Simulation summary

At the r²SCAN+U level, Na2Ni2O5 (P1) shows a net magnetic moment of 0.00 μB per atom.

According to HSE06, CuYGe (No. 187) has a density of states within about 0.2 eV of the Fermi level of 0.416 states/eV per atom and a mean Fermi velocity of 6.372 10⁵ m/s.

At the r²SCAN level, In2CaF8 (No. 12) shows an energy above hull of 100 meV/atom, a cohesive energy of 4.36 eV/atom and a density of 4.49 g/cm³.

At the r²SCAN+rVV10 level, a Cr (100) (Im-3m)/Ba2CaWO6 (001) (I4/m) stack shows a shortest distance across of 1.92 Å and an interface dipole of 0.03 eV.

According to r²SCAN+rVV10, a Ti (0001) (P6_3/mmc)/BaAl2O4 (0001) (P6_322) stack has a shortest distance across of 1.99 Å and an interface dipole of 1.85 eV.

At the r²SCAN level, Co2Zr2Hf (No. 127) shows a reflectance (450 nm) of 57 %, a reflectance (550 nm) of 58 %, a reflectance (633 nm) of 58 % and a reflectance (650 nm) of 59 %.

According to optB88-vdW, Fe2Ca2OS2F2 (No. 139) has a net magnetic moment of 0.81 μB per atom.

At the r²SCAN level, RuHoB2 (No. 62) shows a density of 9.74 g/cm³, an energy above competing phases of -7 meV/atom and a states at Fermi level of 0.61 per eV per atom.

According to r²SCAN+rVV10, a ZnSiAs2 (100) (I-42d)/AlGaAs2 (001) (P-4m2) [zincblende (100)] stack, coincidence cell 4 has a shortest distance across of 2.41 Å and an interface dipole of -0.21 eV.

According to r²SCAN+U, WLaBa2O6 (No. 14) has a bulk modulus of 127 GPa.

At the PBEsol level, ordered Mg0.5Hg0.5Te (No. 38) shows an energy relative to the I-42d order of -2.686 meV/atom.

At the r²SCAN level, NbTl3O4 (No. 44) shows a field gradient Vzz (Nb) of 4.15 ×10²¹ V/m², a field gradient's asymmetry (Nb) of 0.96, a quadrupole coupling size (Nb) of 32.1 MHz and a highest NQR line (Nb) of 4.93 MHz.